First-principles data

La3P2Te in P-3m1, no. 164 was studied in r²SCAN+rVV10, where its volume-normalised absorption cross-section of a small spherical particle in water over 400–700 nm equals 7.5 μm²/μm³ and its volume-normalised absorption cross-section of a small spherical particle in water over 700–1350 nm equals 12 μm²/μm³.
Zr3Nb2Ge3 in P63/mcm was studied in r²SCAN, where its volume-normalised absorption cross-section of a small spherical particle in water over 400–700 nm equals 14 μm²/μm³ and its volume-normalised absorption cross-section of a small spherical particle in water over 700–1350 nm equals 4.3 μm²/μm³.
Sc4Ir7Ge6 in Im-3m, no. 229 was studied in r²SCAN, where its volume-normalised absorption cross-section of a small spherical particle in water over 400–700 nm equals 7.4 μm²/μm³ and its volume-normalised absorption cross-section of a small spherical particle in water over 700–1350 nm equals 2.5 μm²/μm³.
Within r²SCAN+rVV10, Ta3NbSe2 in P4mm is found to have a volume-normalised absorption cross-section of a small spherical particle in water over 400–700 nm of 15 μm²/μm³ and a volume-normalised absorption cross-section of a small spherical particle in water over 700–1350 nm of 4.4 μm²/μm³.
Within r²SCAN, Hf3NiGa2Al3 in P-62m, no. 189 is found to have a volume-normalised absorption cross-section of a small spherical particle in water over 400–700 nm of 11 μm²/μm³ and a volume-normalised absorption cross-section of a small spherical particle in water over 700–1350 nm of 4.6 μm²/μm³.
CeBiNpN2 in I4mm, no. 107 was studied in r²SCAN, where its volume-normalised absorption cross-section of a small spherical particle in water over 400–700 nm equals 19 μm²/μm³ and its volume-normalised absorption cross-section of a small spherical particle in water over 700–1350 nm equals 7.6 μm²/μm³.
Sc3ZrRu2 in P4/mmm, no. 123 was studied in r²SCAN, where its volume-normalised absorption cross-section of a small spherical particle in water over 400–700 nm equals 16 μm²/μm³ and its volume-normalised absorption cross-section of a small spherical particle in water over 700–1350 nm equals 6.2 μm²/μm³.
InCrSeF2 in P4/mmm, no. 123 was studied in r²SCAN, where its volume-normalised absorption cross-section of a small spherical particle in water over 400–700 nm equals 37 μm²/μm³ and its volume-normalised absorption cross-section of a small spherical particle in water over 700–1350 nm equals 9.0 μm²/μm³.
ThFe5 in P6/mmm, no. 191 was studied in r²SCAN, where its volume-normalised absorption cross-section of a small spherical particle in water over 400–700 nm equals 14 μm²/μm³ and its volume-normalised absorption cross-section of a small spherical particle in water over 700–1350 nm equals 4.3 μm²/μm³.
Sc2Pt4InGe in Amm2 was studied in r²SCAN, where its volume-normalised absorption cross-section of a small spherical particle in water over 400–700 nm equals 15 μm²/μm³ and its volume-normalised absorption cross-section of a small spherical particle in water over 700–1350 nm equals 5.0 μm²/μm³.
Within r²SCAN, CaTi2Ir3 in P4/mmm, no. 123 is found to have a volume-normalised absorption cross-section of a small spherical particle in water over 400–700 nm of 10 μm²/μm³ and a volume-normalised absorption cross-section of a small spherical particle in water over 700–1350 nm of 4.3 μm²/μm³.
TiRh5Zn4 in P4/mmm, no. 123 was studied in r²SCAN, where its volume-normalised absorption cross-section of a small spherical particle in water over 400–700 nm equals 14 μm²/μm³ and its volume-normalised absorption cross-section of a small spherical particle in water over 700–1350 nm equals 6.7 μm²/μm³.
Within r²SCAN, HfTiMnRu in F-43m is found to have a volume-normalised absorption cross-section of a small spherical particle in water over 400–700 nm of 11 μm²/μm³ and a volume-normalised absorption cross-section of a small spherical particle in water over 700–1350 nm of 4.8 μm²/μm³.
YIrSi in P4/nmm, no. 129 was studied in r²SCAN, where its volume-normalised absorption cross-section of a small spherical particle in water over 400–700 nm equals 15 μm²/μm³ and its volume-normalised absorption cross-section of a small spherical particle in water over 700–1350 nm equals 6.1 μm²/μm³.
Within r²SCAN, Rh2GeAs in Pmc21, no. 26 is found to have a volume-normalised absorption cross-section of a small spherical particle in water over 400–700 nm of 11 μm²/μm³ and a volume-normalised absorption cross-section of a small spherical particle in water over 700–1350 nm of 3.1 μm²/μm³.
Y3Bi2Te in P-3m1, no. 164 was studied in r²SCAN+rVV10, where its volume-normalised absorption cross-section of a small spherical particle in water over 400–700 nm equals 11 μm²/μm³ and its volume-normalised absorption cross-section of a small spherical particle in water over 700–1350 nm equals 8.2 μm²/μm³.